Calculated properties

| Compound | Space group | Theory | Remark | Result |
|---|---|---|---|---|
| MgRu2ZnGa2 | P-3m1 | r2SCAN+SOC | - | cell volume 85.70 Å³; number of formula units Z 1 |
| Ti2Sn | P63/mmc | MS2 | - | volume of the unit cell (6 atoms) 107.6 Å³; volume per atom 17.93 Å³ |
| Hf3Ru2Ir | P4/mmm | r2SCAN | - | cell volume (Z = 1) 102.2 Å³ |
| NiCu3 | Cmmm | r2SCAN | - | volume of the conventional unit cell (8 atoms) 88.96 Å³; volume per atom 11.12 Å³ |
| La2PdSn | P4/mmm | PET-OMAD-S (machine-learned potential) | - | conventional cell volume (4 atoms) 104.3 Å³ |
| Mo2S3Se | Imm2 | GFN1-xTB (tight binding) | doubtful: it relaxed to a cell whose proportions differ from the given one's by over 8% | volume of the unit cell 443.0 Å³; number of formula units Z 4 |
| GeBi3O7 | C2221 | SevenNet-l3i5 (machine-learned potential) | - | cell volume 620.8 Å³; number of formula units Z 4 |
| Y2GeAs | Cmcm | r2SCAN | - | conventional cell volume 382.0 Å³; number of atoms in the cell 16; volume per atom 23.87 Å³ |
| SrTaNb2O6 | Amm2 | LDA | - | unit cell volume 245.8 Å³; number of formula units Z 2; volume per atom 12.29 Å³ |
| manganese tetraphosphide | C2/c | r2SCAN | - | cell volume V (40 atoms) 596.8 Å³; volume per atom 14.92 Å³ |
| TlAg3Se2 | C2/m | r2SCAN+rVV10 | - | volume of the conventional unit cell (24 atoms) 555.8 Å³ |
| Ru3Ni3GeSi2 | P-62m | r2SCAN | - | cell volume 109.3 Å³; number of formula units Z 1; volume per atom 12.14 Å³ |
| ZnAg3 | Cmmm | revPBE | - | cell volume 142.0 Å³; number of atoms in the cell 8; volume per atom 17.75 Å³ |
| SnAtCl | Pnma | r2SCAN+rVV10 | - | conventional cell volume 395.4 Å³; number of atoms in the cell 12 |
| ordered K0.2Na0.8Cl | Immm | PET-OMat-S (machine-learned potential) | - | unit-cell volume (20 atoms) 501.9 Å³ |
| Nd3AsTe3 | R3c | r2SCAN+rVV10 | - | cell volume V (hexagonal axes) 1234 Å³; number of atoms in the cell 42 |
| BaInAlO4 | I4mm | HSE06 | - | cell volume (14 atoms) 182.7 Å³; volume per atom 13.05 Å³ |
| MgPt4Sn | F-43m | SevenNet-0 (machine-learned potential) | - | unit cell volume (24 atoms) 431.3 Å³; volume per atom 17.97 Å³ |
| Ba2TiSnO6 | P4/mmm | LDA | - | cell volume V (10 atoms) 130.6 Å³ |
| La6ZnSi2 | P-62m | revTPSS | - | conventional cell volume 253.4 Å³; number of formula units Z 1 |
| cubic gallium antimonide | - | OFR2 | - | cell volume V 225.4 Å³; number of formula units Z 4 |
| La4Ag | I4/mmm | r2SCAN | - | volume of the unit cell (10 atoms) 343.4 Å³; volume per atom 34.34 Å³ |
| CoPtGa2O6 | Pna21 | r2SCAN+U | - | unit cell volume (40 atoms) 429.6 Å³ |
| barium chromate(V) | R-3m | PBEsol | - | unit cell volume (hexagonal axes) 593.6 Å³; number of formula units Z 3 |